{"formula": "Ba₆IrPd₂", "sg": "Pnnm, orthorhombic", "xc": "r2SCAN meta-GGA", "remark": "the magnetic order is undecided", "magnetic moment per formula unit [μB]": 0.5}
{"formula": "layered perovskite Rb₂MgF₄", "xc": "PBE0", "magnetic moment per formula unit [μB]": 0.00}
{"formula": "YNiRuIrPdZn", "sg": "Cm, monoclinic", "xc": "r2SCAN meta-GGA", "magnetic moment per formula unit [μB]": 0.00}
{"formula": "ZrV2S5", "sg": "C2/m", "xc": "r²SCAN+rVV10", "remark": "the magnetic order is undecided", "magnetic moment per formula unit [μB]": 3.78}
{"formula": "KCrSe₂", "sg": "Fd3̄m, cubic", "xc": "r2SCAN meta-GGA", "magnetic moment per formula unit [μB]": 3.0}
{"formula": "Fe3Si", "sg": "Fm-3m", "xc": "MS2", "magnetic moment per formula unit [μB]": 4.14}
{"formula": "Al2ZrO5", "sg": "Cmcm", "xc": "r2SCAN meta-GGA", "magnetic moment per formula unit [μB]": 0.00}
{"formula": "rhombohedral LaFeO3", "sg": "R-3c", "xc": "r²SCAN+U", "magnetic moment per formula unit [μB]": 0.00}
{"formula": "UPt₃", "sg": "Pm3̄m, cubic", "xc": "r2SCAN meta-GGA", "magnetic moment per formula unit [μB]": 2.18}
{"formula": "NaC7", "sg": "Cmmm", "xc": "r²SCAN+rVV10", "magnetic moment per formula unit [μB]": 0.00}
{"formula": "Zr₃Co₃Ge₃H₂", "sg": "P6̄2m, hexagonal", "xc": "r2SCAN meta-GGA", "magnetic moment per formula unit [μB]": 0.00}
{"formula": "Ba₃SiS₅", "sg": "Pnma, orthorhombic", "xc": "r²SCAN+rVV10", "magnetic moment per formula unit [μB]": 0.00}
{"formula": "Cs₂AgHgCl₆", "sg": "I4/mmm, tetragonal", "xc": "r²SCAN+rVV10", "magnetic moment per formula unit [μB]": 0.00}
{"formula": "NbFeIr2", "sg": "P4/mmm", "xc": "r²SCAN+SOC", "remark": "other calculations of this phase find no net moment", "magnetic moment per formula unit [μB]": 2.03}
{"formula": "CoMnGaO₄", "sg": "Imma, orthorhombic", "xc": "r²SCAN+U+rVV10", "magnetic moment per formula unit [μB]": 0.00}
{"formula": "cubic Na₃SbSe₄", "sg": "I4̄3m, cubic", "xc": "r²SCAN+rVV10", "magnetic moment per formula unit [μB]": 0.00}
{"formula": "Pu₂Rh₃Al", "sg": "R3̄m, rhombohedral", "xc": "r2SCAN meta-GGA", "magnetic moment per formula unit [μB]": 0.00}
{"formula": "Fe₉Sn", "sg": "P1̄, triclinic", "xc": "r2SCAN meta-GGA", "magnetic moment per formula unit [μB]": 23.5}
{"formula": "ZnGe₂O₂N₂", "sg": "R3̄m, rhombohedral", "xc": "HSE06+D3", "magnetic moment per formula unit [μB]": 0.00}
{"formula": "Ba₂NpO₂(PO₄)₂", "sg": "C2/m, monoclinic", "xc": "r2SCAN meta-GGA", "magnetic moment per formula unit [μB]": 1.00}
{"formula": "Na₃SrFe₂(PO₄)₃", "sg": "R3̄c, rhombohedral", "xc": "r²SCAN+U", "magnetic moment per formula unit [μB]": 0.00}
{"formula": "Hf₂TiMnAl₃", "sg": "P6mm, hexagonal", "xc": "DFT-LDA", "magnetic moment per formula unit [μB]": 0.01}
{"formula": "Tl₂Nb₆VCl₁₈", "sg": "R3̄, rhombohedral", "xc": "r²SCAN+U", "magnetic moment per formula unit [μB]": 3.00}
{"formula": "Li₂MnF₄", "sg": "C2/c, monoclinic", "xc": "r²SCAN+U", "remark": "the magnetic order is undecided", "magnetic moment per formula unit [μB]": 5.00}